Computed values

formula & space group & theory & result \\
\hline
Ca7SnNb8F48 & Cm & r2SCANh & unit-cell volume 2380 Å³; number of formula units Z 2 \\
3C-GaP & - & GFN1-xTB (tight binding) & cell volume V 180.2 Å³; number of atoms in the cell 8 \\